Computed values

* HgCd₄SeTe₄ [Cm]: Stillinger-Weber (force field) V/N 32.6 A^3/atom